| formula | symmetry | theory | remark | result |
|---|---|---|---|---|
| NiCuSi4 | P4/mmm | r²SCAN | - | volume of the unit cell (6 atoms) 83.28 Å³ |
| Zn₂Au₂Ca | No. 129 | r²SCAN | - | volume of the unit cell 200.0 Å³; number of formula units Z 2; volume per atom 20.00 Å³ |
| AlMn₆Ge | No. 123 | r2SCAN+rVV10 | - | volume of the unit cell 103.4 Å³; number of atoms in the cell 8 |
| Zn₂Hg₂SeTe₃ | No. 156 | SevenNet-0+D3(BJ) (machine-learned potential) | - | volume of the unit cell (8 atoms) 241.1 Å³ |
| AgMo | No. 166 | PW91 | - | volume of the unit cell (hexagonal axes) 99.31 Å³; number of atoms in the cell 6; volume per atom 16.55 Å³ |
| AlCu₂Ti | No. 123 | EAM (force field) | doubtful: it relaxed to a cell whose proportions differ from the given one's by over 8% | volume of the unit cell (4 atoms) 58.64 Å³; volume per atom 14.66 Å³ |
| AlNaH₄ | No. 63 | r2SCAN+D3(BJ)-ATM | - | volume of the unit cell 305.4 Å³; number of formula units Z 4; volume per atom 12.72 Å³ |
| Ga2Al3Sb5 | Imm2 | PET-OMAD-S+D3(BJ) (machine-learned potential) | - | volume of the unit cell 558.5 Å³; number of formula units Z 2 |
| alpha-PbO | - | rev-vdW-DF2 | - | volume of the unit cell (4 atoms) 81.94 Å³; volume per atom 20.48 Å³ |
| Al₄CuRu | No. 97 | GGA-PBEsol | - | volume of the unit cell (12 atoms) 180.7 Å³; volume per atom 15.06 Å³ |
| Pb₃InLa₆ | No. 25 | PET-MAD-S 1.6 (machine-learned potential) | - | volume of the unit cell (10 atoms) 336.9 Å³ |
| GaHgRhIr | No. 216 | PET-OMAD-S (machine-learned potential) | - | volume of the unit cell 242.4 Å³; number of atoms in the cell 16; volume per atom 15.15 Å³ |
| antifluorite Mg₂Si | - | GGA-PBEsol | - | volume of the unit cell (Z = 4) 252.9 Å³ |
| CoMnAs₂ | No. 58 | r²SCAN | - | volume of the unit cell 124.2 Å³; number of formula units Z 2; volume per atom 15.53 Å³ |
| SnTlKF₆ | No. 156 | GGA-PBEsol | - | volume of the unit cell 144.9 Å³; number of formula units Z 1; volume per atom 16.11 Å³ |
| chalcopyrite AlAgS₂ | No. 122 | GGA-PBE | - | volume of the unit cell 346.6 Å³; number of formula units Z 4; volume per atom 21.66 Å³ |